Calculated properties

* NiPd2Pt (P4/mmm, no. 123): r²SCAN absolute value of the spin moment μS at the Ni site (SOC included) 1.09 Bohr magnetons, absolute value of the spin moment μS at the Pd site (SOC included) 0.32 Bohr magnetons, absolute value of the spin moment μS at the Pt site (SOC included) 0.17 Bohr magnetons, net spin magnetic moment including spin–orbit interaction 1.78 μB per formula unit
* KTlCu2F6 (I422, no. 97): r2SCAN+U absolute value of the spin moment μS at the Cu site (SOC included) 0.78 Bohr magnetons
* WFeRhPt (I-4m2, no. 119): r²SCAN absolute value of the spin moment μS at the W site (SOC included) 0.35 Bohr magnetons, absolute value of the spin moment μS at the Fe site (SOC included) 2.94 Bohr magnetons, absolute value of the spin moment μS at the Rh site (SOC included) 0.15 Bohr magnetons, net spin magnetic moment including spin–orbit interaction 2.61 μB per formula unit
* FeAuSb4 (P21/c, no. 14): r²SCAN absolute value of the spin moment μS at the Fe site (SOC included) 2.03 Bohr magnetons
* Li3Zn2PtO6 (C2/m): r²SCAN absolute value of the spin moment μS at the Pt site (SOC included) 0.17 Bohr magnetons, net spin magnetic moment including spin–orbit interaction 0.63 μB per formula unit
* Li5PuSe4 (Immm, no. 71): r²SCAN absolute value of the spin moment μS at the Pu site (SOC included) 4.61 Bohr magnetons
* Tl2PuSbSe4 (P2/m): r2SCAN+rVV10 absolute value of the spin moment μS at the Pu site (SOC included) 4.62 Bohr magnetons
* Rb2La2PuO6 (C2/m, no. 12): r2SCAN+U absolute value of the spin moment μS at the Pu site (SOC included) 3.39 Bohr magnetons, net spin magnetic moment including spin–orbit interaction 3.86 μB per formula unit
* KPuBr5 (C2/c): r2SCAN+U absolute value of the spin moment μS at the Pu site (SOC included) 3.81 Bohr magnetons, net spin magnetic moment including spin–orbit interaction 3.86 μB per formula unit
* BiMg30CoO32 (P4/mmm, no. 123): r2SCAN+U absolute value of the spin moment μS at the Co site (SOC included) 1.84 Bohr magnetons, net spin magnetic moment including spin–orbit interaction 2.00 μB per formula unit
* KBaUBr6 (P-31c, no. 163): r2SCAN+U absolute value of the spin moment μS at the U site (SOC included) 2.68 Bohr magnetons, net spin magnetic moment including spin–orbit interaction 2.90 μB per formula unit
* K3PuCl6 (R-3, no. 148): r2SCAN+rVV10 absolute value of the spin moment μS at the Pu site (SOC included) 4.55 Bohr magnetons, net spin magnetic moment including spin–orbit interaction 4.86 μB per formula unit
* CrRhPt (C2/m, no. 12): r²SCAN absolute value of the spin moment μS at the Cr site (SOC included) 2.59 Bohr magnetons
* LiAuCm4O8 (Cmmm): r²SCAN abs(ms) on Cm (SOC) 6.19 Bohr magnetons
* K3Ag2PbF9 (P-3m1, no. 164): r²SCAN absolute value of the spin moment μS at the Ag site (SOC included) 0.21 Bohr magnetons
* K2UBr4Cl2 (C2/m, no. 12): r2SCAN+U absolute value of the spin moment μS at the U site (SOC included) 1.78 Bohr magnetons, net spin magnetic moment including spin–orbit interaction 1.90 μB per formula unit
* GdURu2 (P4/mmm, no. 123): r²SCAN absolute value of the spin moment μS at the Gd site (SOC included) 7.14 Bohr magnetons, absolute value of the spin moment μS at the U site (SOC included) 1.33 Bohr magnetons, absolute value of the spin moment μS at the Ru site (SOC included) 0.38 Bohr magnetons, net spin magnetic moment including spin–orbit interaction 8.23 μB per formula unit
* Fe2RhSn (F-43m): r²SCAN absolute value of the spin moment μS at the Rh site (SOC included) 0.40 Bohr magnetons, net spin magnetic moment including spin–orbit interaction 5.68 μB per formula unit
* Ag2PbBiF8 (P-1, no. 2): r²SCAN absolute value of the spin moment μS at the Ag site (SOC included) 0.31 Bohr magnetons, net spin magnetic moment including spin–orbit interaction 0.98 μB per formula unit
* Mn2Au8Al (C2/m, no. 12): r²SCAN absolute value of the spin moment μS at the Mn site (SOC included) 4.25 Bohr magnetons
* UScTc2 (P4/mmm): r²SCAN absolute value of the spin moment μS at the U site (SOC included) 0.00 Bohr magnetons, net spin magnetic moment including spin–orbit interaction 0.00 μB per formula unit
* Rb2PbPuTe4 (P2/m): r2SCAN+rVV10 absolute value of the spin moment μS at the Pu site (SOC included) 4.35 Bohr magnetons
* Y2FePt9 (P4/mmm, no. 123): r²SCAN absolute value of the spin moment μS at the Fe site (SOC included) 3.62 Bohr magnetons, net spin magnetic moment including spin–orbit interaction 5.01 μB per formula unit
* CmPt2Sn (P63/mmc, no. 194): r²SCAN abs(ms) on Cm (SOC) 6.66 Bohr magnetons
* AgUF6 (P42/mcm): r2SCAN+U absolute value of the spin moment μS at the U site (SOC included) 0.82 Bohr magnetons
* Mg2FePtO6 (R3, no. 146): r2SCAN+U absolute value of the spin moment μS at the Fe site (SOC included) 3.88 Bohr magnetons, absolute value of the spin moment μS at the Pt site (SOC included) 0.18 Bohr magnetons, net spin magnetic moment including spin–orbit interaction 4.15 μB per formula unit
* Ni3IrGa2 (P2/m, no. 10): r²SCAN absolute value of the spin moment μS at the Ir site (SOC included) 0.13 Bohr magnetons, net spin magnetic moment including spin–orbit interaction 0.36 μB per formula unit
* HfNbTe4 (P-3m1, no. 164): r2SCAN+rVV10 absolute value of the spin moment μS at the Nb site (SOC included) 0.50 Bohr magnetons, net spin magnetic moment including spin–orbit interaction 0.61 μB per formula unit
* WFe4Ni15 (P4/mmm, no. 123): r²SCAN absolute value of the spin moment μS at the Fe site (SOC included) 3.23 Bohr magnetons
* KPb2NpCl8 (P2/m): r2SCAN+rVV10 absolute value of the spin moment μS at the Np site (SOC included) 3.54 Bohr magnetons, net spin magnetic moment including spin–orbit interaction 3.87 μB per formula unit
* Li2NpCl6 (P42/mnm): r2SCAN+U absolute value of the spin moment μS at the Np site (SOC included) 2.73 Bohr magnetons
* Cr2FeIrN (Pmm2, no. 25): r²SCAN absolute value of the spin moment μS at the Fe site (SOC included) 2.77 Bohr magnetons